Calculated properties

* TmTa₂N₄ (Cmcm): r²SCAN, quasi-harmonic to first order, at constant pressure, with the electrons' part, if any heat capacity at constant pressure at 300 K (r2SCAN) 135.1 J/(mol K)
* MgCoRuO₆ (P-31c): r²SCAN+U energy above the ground-state hull 122 meV/atom, electronic density of states at the Fermi level N(EF) 0.27 per eV per atom, unenhanced Sommerfeld coefficient γ 5.67 mJ/(mol K²), mass per unit volume 5.10 g/cm^3